Within PET-OMat, quasi-harmonic to first order (on a structure that the potential relaxed and DFT didn't), Mo2MnO7 in R-3, No. 148 is found to have an average linear thermal expansion coefficient at 300 K (machine-learning potential) of 28.5 10⁻⁶/K, a Grüneisen γ (300 K, ML potential) of 0.67, an αa(300 K) from a machine-learned interatomic potential of 54.7 10⁻⁶/K, a coefficient of thermal expansion in the b direction at 300 K calculated with a machine learning interatomic potential of 54.7 10⁻⁶/K and a MLIP-predicted c-axis CTE at 300 K of -23.9 10⁻⁶/K.
Within PBEsol, CdO in Fm-3m is found to have a VRH shear modulus G of 49.10 GPa, a Hill-averaged Young's modulus of 132.5 GPa, a single-crystal elastic constant C11 of 218.2 GPa, a single-crystal elastic constant C12 of 110.4 GPa, a single-crystal elastic constant C44 of 46.14 GPa and a Poisson's ratio (Hill) of 0.349.
Within HSE06, SnBiBaTlTe5 in Cmc21, No. 36 is found to have a theoretical band gap Eg of 0.31 eV.
TaSmRa2O6 in Fm-3m, No. 225 was studied in HSE06 (remark: 4f levels left out), where its theoretical band gap Eg equals 4.97 eV.
Within PBEsol, Li5Y in P6/mmm, No. 191 is found to have a DOS within ~0.2 eV of EF of 0.845 states/eV per atom, a direction-averaged ωp of 3.991 eV, a Drude ħω_p (ab-plane component) of 3.700 eV, a Drude plasma frequency for light polarized along c of 4.518 eV, a ρ0λ averaged over transport directions of 12.77 10⁻¹⁶ Ω m² and a bulk resistivity × MFP, basal plane of 13.98 10⁻¹⁶ Ω m².
VBaS3 in P4/mmm, No. 123 was studied in r2SCAN, where its magnetic moment per atom equals 0.00 Bohr magnetons per atom.
Within r2SCAN+D3(BJ), a nanosheet of ordered SnS1.5Se0.5 in C2/m, No. 12 (1 layer) is found to have a cleavage energy Ecl of 0.28 J m-2.
CrSiP2N6 in Cm, No. 8 was studied in r2SCAN, where its average volume per atom equals 8.9 Å³ per atom.
Within r2SCAN, NiCo2Ti in P4/mmm, No. 123 is found to have a magnetic moment per atom of 0.45 Bohr magnetons per atom.
Within r2SCAN+D4, YOHSe in P63mc, No. 186 is found to have a density of 4.79 g/cm^3.
Within r2SCAN+U+rVV10, MnGaF5 in C2/c is found to have a theoretical band gap Eg of 3.68 eV.
LuLaO2Te in P4/nmm, No. 129 (temperature: 300) was studied in r2SCAN+rVV10, where its largest principal value of the r2SCAN BTE lattice thermal conductivity tensor at 300 K equals 6.12 W/mK, its lowest directional κL at 300 K (r2SCAN+vdW) equals 1.56 W/mK, its lattice thermal conductivity anisotropy κ_max/κ_min at 300 K (dispersion-corrected r2SCAN) equals 3.9, its average lattice thermal conductivity κL at 300 K without isotope scattering (Boltzmann transport equation, r2SCAN) equals 4.63 W/mK, its r2SCAN+vdW average phonon linewidth-to-frequency ratio at 300 K equals 2.0 % and its relative coherence contribution to the lattice thermal conductivity at 300 K (BTE, r2SCAN) equals 4 %.
Pb3TlF9 in R-3, No. 148 was studied in r2SCAN+rVV10, where its magnetic moment per atom equals 0.00 Bohr magnetons per atom.
Within DD-r2SCANH with spin-orbit coupling, Ba2Tl2Si2O7 in R-3m, No. 166 is found to have an offset of the lowest direct gap above the band gap computed with DD-r²SCANH of 0.51 eV.
MgZn2-type Tc2Sc was studied in PBEsol, where its density equals 8.12 g/cm^3 and its DOS(EF) equals 1.13 per eV per atom.
Within r2SCAN, Ti2Nb in P-3m1 is found to have a magnetic moment per atom of 0.00 Bohr magnetons per atom.